Computed values

Q: What does DFT (r2SCAN) give for orthorhombic intermetallic Sc2ZrCo (Cmcm, #63)?
A: The states at the Fermi level per eV per atom of its element (Sc 3d) is 0.66, the states at the Fermi level per eV per atom of its element (Zr 4d) is 0.86 and the states at the Fermi level per eV per atom of its element (Co 3d) is 0.45.

Q: What does DFT (r2SCAN) give for tetragonal intermetallic ScMg2Ga (P4/mmm, #123)?
A: The mean Bader charge (Sc) is 1.24 e and the mean Bader charge (Ga) is -2.64 e.

Q: What does r2SCAN+rVV10 give for rhombohedral AlSbO3 (R-3, #148)?
A: The electrons per atom (filled shells, Al 3p) is 0.7, the band centre from the valence band top (filled shells, Al 3p) is -4.47 eV, the electrons per atom (filled shells, Sb 5s) is 1.4, the band centre from the valence band top (filled shells, Sb 5s) is -6.57 eV, the electrons per atom (filled shells, Sb 5p) is 1.6 and the band centre from the valence band top (filled shells, Sb 5p) is -3.66 eV.

Q: What does r2SCAN+U give for NaYMnWO6 (P21)?
A: The largest atomic moment is 4.16 μB, the magnetisation is 0.00 T and the lead of parallel spins over the best other order is -4 meV per magnetic atom.

Q: What does DFT (r2SCAN) give for kotoite-type cadmium orthoborate?
A: The bulk modulus is 128 GPa.

Q: What does r2SCAN+rVV10 give for C12H12N4O7 (P21)?
A: The energy above hull is 376 meV/atom, the cohesive energy is 4.84 eV/atom and the density is 1.67 g/cm³.

Q: What does DFT (PBEsol) give for rhombohedral ordered Rb0.8K0.2H (R-3m, #166) (with the lattice vectors of Cs4KH5)?
A: The static dielectric constant is 12.

Q: What does DFT (PBEsol) give for the (110) surface of cubic Cs2NaAlF6 (Fm-3m) (9.1 Å film)?
A: The surface ionization energy is 7.2 eV.

Task: estimate the r2SCAN+rVV10 result for orthorhombic CaTi2O4 (001)/cubic Ar (110).
Answer: shortest distance across 2.87 Å and interface dipole 0.50 eV

Q: What does r2SCAN+rVV10 give for tetragonal Hf3Ge (100)/cubic SrTiO3 (100)?
A: The shortest distance across is 2.10 Å and the interface dipole is -0.30 eV.

Task: estimate the DFT (r2SCAN) result for CeOs2 (Fd-3m).
Answer: absorption of a small sphere in water (400 to 700 nm) 10 μm²/μm³ and absorption of a small sphere in water (700 to 1350 nm) 2.8 μm²/μm³

Q: What does hybrid DFT (HSE06) give for triclinic KPdH2Cl8 (P-1, #2)?
A: The sizes of the largest moments within atomic spheres (Cl) is 0.36 μB.

Task: estimate the DFT (r2SCAN) result for orthorhombic intermetallic Ba2MgAu2 (Ibam, #72).
Answer: electrons per atom (filled shells, Ba 5p) 6.0, band centre from the Fermi level (filled shells, Ba 5p) -14.35 eV, electrons per atom (filled shells, Au 5d) 9.9 and band centre from the Fermi level (filled shells, Au 5d) -4.80 eV

Task: estimate the r2SCAN+rVV10 result for Tl3SBr (C2/m).
Answer: formation energy -0.6 eV per atom

Task: estimate the r2SCAN+U+rVV10 result for tetragonal Ca2MnO3Cl (P4/nmm, #129).
Answer: electron density of states mass 2.7 m_e, effective density of conduction states at 300 K 1.1e+20 per cm³, distance to the next conduction band of its spin 0.00 eV, hole mass 8.5 m_e, hole density of states mass 9.3 m_e and effective density of valence states at 300 K 7.1e+20 per cm³

Q: What does r2SCAN+rVV10 give for rhombohedral intermetallic BaSrAuAl (R3m, #160)?
A: The interband ε2 (0.5 eV) is 53, the interband ε2 (0.75 eV) is 41, the interband ε2 (1 eV) is 34, the interband ε2 (1.25 eV) is 23, the interband ε2 (1.5 eV) is 15 and the interband ε2 (2 eV) is 8.8.